DFT results

PBEsol gives ordered Ba0.5Sr0.5Zn2O3 in C2/m, no. 12 a cell volume V (24 atoms) of 304.1 Å³ and a volume per atom of 12.67 Å³.

r2SCAN predicts that ThSi3N in P-3m1, no. 164 has a cell volume V (10 atoms) of 200.8 Å³ and a volume per atom of 20.08 Å³.

BLYP predicts that LiMgVO4 in Cmcm, no. 63 has a cell volume V (Z = 4) of 316.1 Å³.

r2SCAN predicts that PtAuCuZn in Pmmm, no. 47 has a cell volume V (Z = 1) of 57.31 Å³.

r2SCAN predicts that MnInCrS4 in Imma has a cell volume V (Z = 4) of 567.0 Å³ and a volume per atom of 20.25 Å³.

r2SCAN predicts that Ba2CuSi in Cmcm, no. 63 has a cell volume V of 451.8 Å³ and a number of atoms in the cell of 16.

PET-MAD-S 1.6 (machine-learned potential) gives Sc2Pd6B in Fm-3m, no. 225 a cell volume V (36 atoms) of 542.3 Å³ and a volume per atom of 15.06 Å³.

PBEsol predicts that Y3FeC in Cmcm, no. 63 has a cell volume V (Z = 4) of 402.6 Å³.

BEEF-vdW gives MgCoCu2B in P4/mmm, no. 123 a cell volume V (5 atoms) of 61.91 Å³.

r2SCAN predicts that Sc2Pd2Al in Immm, no. 71 has a cell volume V (10 atoms) of 182.5 Å³.

r2SCAN predicts that Rb4PuF10 in P4/m, no. 83 has a cell volume V (30 atoms) of 589.2 Å³ and a volume per atom of 19.64 Å³.

r2SCAN gives Ca3Zn2CdS3Se3 in P31m a cell volume V (Z = 1) of 334.5 Å³.